DFT results

InAl4As5 (P21)
functional: r²SCAN with spin-orbit coupling
split-off energy of the valence edge in r2SCAN: 0.306 eV
spin splitting at the valence edge in r2SCAN: 0.000 meV
linear coefficient of the valence edge's spin splitting in r2SCAN: 0.01 eV Å
share of Rashba's pattern in the valence edge's spins in r2SCAN: 0.00 %
spin splitting at the conduction edge in r2SCAN: 4 meV